{"compound": "In4Al2Sb3As3", "space_group": "P-4m2", "system": "-2.4% (001) biaxial strain", "method": "PBEsol", "reflectance (589 nm) [%]": 40.48, "optical constant n at 589 nm": 4.149, "optical constant n at 193 nm": 0.842, "optical extinction coefficient at a wavelength of 193 nm": 2.142}
{"compound": "NiPdSi", "space_group": "P4/nmm", "method": "r²SCAN", "reflectance (589 nm) [%]": 53.98, "optical constant n at 589 nm": 2.807, "optical extinction coefficient at a wavelength of 589 nm": 3.147, "optical constant n at 193 nm": 1.668, "optical extinction coefficient at a wavelength of 193 nm": 1.990}
{"compound": "barium magnesium germanide (Ba2Mg6Ge3)", "space_group": "P-62m", "method": "r²SCAN", "reflectance (589 nm) [%]": 49.34, "optical constant n at 589 nm": 4.188, "optical extinction coefficient at a wavelength of 589 nm": 2.480, "optical constant n at 193 nm": 0.645, "optical extinction coefficient at a wavelength of 193 nm": 1.683}
{"compound": "NiAu2", "space_group": "Cmcm", "method": "PBEsol", "remark": "doubtful: it relaxed to a cell whose proportions differ from the given one's by over 8%", "reflectance (589 nm) [%]": 62.25, "optical constant n at 589 nm": 2.617, "optical extinction coefficient at a wavelength of 589 nm": 3.827, "optical extinction coefficient at a wavelength of 193 nm": 1.604}
{"compound": "Ba2ScBiNb2O9", "space_group": "Cmmm", "method": "PBEsol", "reflectance (589 nm) [%]": 5.862, "optical constant n at 589 nm": 1.627, "optical extinction coefficient at a wavelength of 589 nm": 0.108, "optical constant n at 193 nm": 1.787, "optical extinction coefficient at a wavelength of 193 nm": 1.280}
{"compound": "Ti3Co2PdSi3", "space_group": "Amm2", "method": "PBEsol", "reflectance (589 nm) [%]": 54.51, "optical constant n at 589 nm": 3.366, "optical constant n at 193 nm": 1.953, "optical extinction coefficient at a wavelength of 193 nm": 1.994}
{"compound": "germanium disulfide", "space_group": "P4_2/nmc", "system": "Pt_Ge, substituted fraction x = 1/8", "method": "TPSS", "reflectance (589 nm) [%]": 24.94, "optical constant n at 589 nm": 2.893, "optical extinction coefficient at a wavelength of 589 nm": 0.512, "optical constant n at 193 nm": 1.926}
{"compound": "scandium indium gallium nitride (Sc9In2GaN3)", "space_group": "P-3m1", "method": "PBEsol", "reflectance (589 nm) [%]": 52.96, "optical constant n at 589 nm": 4.248, "optical extinction coefficient at a wavelength of 589 nm": 2.929, "optical constant n at 193 nm": 1.137, "optical extinction coefficient at a wavelength of 193 nm": 2.034}
{"compound": "intermetallic Mn4CoAl5", "space_group": "P4/mmm", "system": "+1% (001) biaxial strain", "method": "r²SCAN", "reflectance (589 nm) [%]": 47.92, "optical constant n at 589 nm": 2.648, "optical extinction coefficient at a wavelength of 589 nm": 2.651, "optical constant n at 193 nm": 2.030, "optical extinction coefficient at a wavelength of 193 nm": 2.350}
{"compound": "gold indium antimonide (Au3InSb2)", "space_group": "Cmcm", "method": "N12", "reflectance (589 nm) [%]": 78.49, "optical constant n at 589 nm": 1.747, "optical extinction coefficient at a wavelength of 589 nm": 4.994, "optical constant n at 193 nm": 0.899, "optical extinction coefficient at a wavelength of 193 nm": 1.850}
{"compound": "tungsten niobium aluminum nitride (W3NbAl2N2)", "space_group": "P3m1", "method": "MS1", "reflectance (589 nm) [%]": 49.54, "optical constant n at 589 nm": 4.361, "optical extinction coefficient at a wavelength of 589 nm": 2.414, "optical constant n at 193 nm": 2.167, "optical extinction coefficient at a wavelength of 193 nm": 2.557}
{"compound": "platinum silicide (Pt2Si3)", "space_group": "P6_3/mmc", "system": "+0.5% uniaxial strain parallel to [11-20]", "method": "OFR2", "reflectance (589 nm) [%]": 47.51, "optical constant n at 589 nm": 2.922, "optical extinction coefficient at a wavelength of 589 nm": 2.624, "optical constant n at 193 nm": 2.088, "optical extinction coefficient at a wavelength of 193 nm": 2.014}
{"compound": "chalcopyrite copper aluminum disulfide", "space_group": "I-42d", "method": "HSE06+BSE", "reflectance (589 nm) [%]": 19.37, "optical constant n at 589 nm": 2.572, "experiment": "refractive index 2.4 (chalcopyrite)"}
{"compound": "manganese niobium oxide (MnNbO3)", "space_group": "R-3c", "method": "r²SCAN", "reflectance (589 nm) [%]": 12.33, "optical constant n at 589 nm": 1.799, "optical extinction coefficient at a wavelength of 589 nm": 0.611, "optical constant n at 193 nm": 2.174, "optical extinction coefficient at a wavelength of 193 nm": 1.102}
{"compound": "intermetallic Ta3W5", "space_group": "R32", "method": "LDA", "reflectance (589 nm) [%]": 60.51, "optical constant n at 589 nm": 3.327, "optical extinction coefficient at a wavelength of 589 nm": 3.870, "optical constant n at 193 nm": 1.855, "optical extinction coefficient at a wavelength of 193 nm": 2.735}
{"compound": "hafnium palladium nickel silicide (Hf2PdNiSi4)", "space_group": "Pm", "method": "r²SCAN", "reflectance (589 nm) [%]": 53.14, "optical constant n at 589 nm": 3.453, "optical extinction coefficient at a wavelength of 589 nm": 3.106, "optical constant n at 193 nm": 1.741, "optical extinction coefficient at a wavelength of 193 nm": 2.498}